{"compound": "monoclinic AgCu₄As₃O₁₂", "space_group": "C2/c, no. 15", "method": "r²SCAN shifted to the HSE06 gap", "refractive index at 589 nm (at 7° from c)": 1.87, "refractive index at 589 nm (nearly perpendicular to the bc plane)": 2.09, "refractive index at 589 nm (along b)": 2.13}
{"compound": "orthorhombic MoTaZr", "space_group": "Imma, no. 74", "method": "DFT-r2SCAN", "mean Bader basin volume (Zr) [Å³]": 15.7, "mean Bader basin volume (Ta) [Å³]": 20.4, "mean Bader basin volume (Mo) [Å³]": 21.5}
{"compound": "CoAl(110) on ZrN(001) (rock salt structure)", "method": "r²SCAN+rVV10", "work of separation [J/m²]": 2.87, "work of adhesion (at most twice the metal's surface energy) [J/m²]": 2.87, "contact angle [degrees]": 85.7, "spacing [Å]": 2.28}
{"compound": "orthorhombic Al₆Ir₅Fe", "space_group": "Cmmm, no. 65", "method": "DFT-r2SCAN", "depth of absorption at 30.4 nm by TDDFT [nm]": 18.0, "depth of absorption at 58.4 nm by TDDFT [nm]": 7.4, "reflectance at 30.4 nm by TDDFT [%]": 1.49, "reflectance at 58.4 nm by TDDFT [%]": 21.9}
{"compound": "hexagonal Zn₃Pt₂NiY₃", "space_group": "P-62m, no. 189", "method": "DFT-r2SCAN", "states at Fermi level with spin-orbit coupling [per eV per atom]": 0.68, "cohesive energy with spin-orbit coupling [eV/atom]": 4.33}
{"compound": "monoclinic Ga₂O₃", "method": "DFT-HSE06", "calculated least direct gap [eV]": 4.17, "density [g/cm³]": 5.91, "experimental value": "smallest direct gap = 4.9 eV (β, ARPES), density = 5.88 g/cm³ (beta)"}
{"compound": "rhombohedral InSbS₂", "space_group": "R3m, no. 160", "system": "-0.75% (0001) biaxial strain", "method": "r²SCAN+rVV10", "volume [Å³/atom]": 25.4}
{"compound": "trigonal Be₄Mg₂Se₃Te₃", "space_group": "P3m1, no. 156", "method": "DFT-HSE06", "calculated smallest direct gap [eV]": 2.084, "hole mass (harmonic mean over directions) [m_e]": 0.449}